compound, space group, functional, result
Nb2W2CN3, Pmm2, r2SCAN+SOC, unit-cell volume (Z = 1) 85.08 Å³
Rh3Ni3Ru2Al8, P4/mmm, HISS, conventional cell volume 199.5 Å³; number of formula units Z 1
NiCuAl intermetallic, Imm2, DFT-LDA, unit-cell volume 68.15 Å³; number of formula units Z 2
LaAlGe (lanthanum aluminum germanide), Cmcm, r²SCAN, conventional cell volume 277.2 Å³; number of atoms in the cell 12
LaPd2Cd intermetallic, R-3m, SCAN+rVV10, "volume of the conventional unit cell (hexagonal axes, Z = 3) 260.3 Å³"
WO3, P-421m, r²SCAN, unit-cell volume (Z = 4) 223.1 Å³
CuAu5Bi4 intermetallic, I4, r²SCAN, conventional cell volume (Z = 2) 453.0 Å³
GaAlNSb, P3m1, DFT-LDA, volume of the conventional unit cell 72.77 Å³; number of formula units Z 1; volume per atom 18.19 Å³
Mg2ZrTi intermetallic, P4mm, r2SCAN+rVV10, cell volume 84.48 Å³; number of formula units Z 1
GaIn3AlN5 (gallium indium aluminum nitride), Imm2, GGA-PBEsol, unit-cell volume (20 atoms) 270.1 Å³
Ga4BP5, I-4, GGA-PBEsol, cell volume V (Z = 2) 360.6 Å³
LaAgAl, C2/m, r²SCAN, cell volume 292.3 Å³; number of formula units Z 4; volume per atom 24.36 Å³
La3IrIn3Sn2, P-62m, r²SCAN, unit-cell volume (Z = 1) 241.4 Å³
Li7BiO6 (lithium bismuth oxide), R3, GGA-PBEsol, "volume of the unit cell (hexagonal axes, 42 atoms) 412.4 Å³"
Be4FeSi (beryllium iron silicide), F-43m, r²SCAN, cell volume V 196.4 Å³; number of atoms in the cell 24; volume per atom 8.181 Å³
Sc4(SO3)(SO4)5, P1, r²SCAN, unit-cell volume 474.5 Å³; number of formula units Z 1; volume per atom 14.38 Å³
Hf6CoGa2, P-62m, r²SCAN, unit cell volume (9 atoms) 171.7 Å³
CaPtIr2O6 (calcium platinum iridium oxide), Cmmm, r²SCAN, volume of the unit cell 235.6 Å³; number of atoms in the cell 20; volume per atom 11.78 Å³
AlPO4, P63, r²SCAN, conventional cell volume (Z = 2) 193.9 Å³
Sn7S5Se2, R-3m, rMS-RPBEl, "unit cell volume (hexagonal axes, Z = 3) 1074 Å³"
Sc7Si6S, Pmmn, r²SCAN, unit-cell volume (Z = 2) 504.8 Å³
SrCaY4O8 (strontium calcium yttrium oxide), F-43m, HSE, cell volume V 906.3 Å³; number of formula units Z 4
Hf5Mo, Cmmm, HISS, unit-cell volume 257.9 Å³; number of formula units Z 2
rock-salt SrSe, Fm-3m, PBEsol+D3, volume of the conventional unit cell 234.1 Å³; number of atoms in the cell 8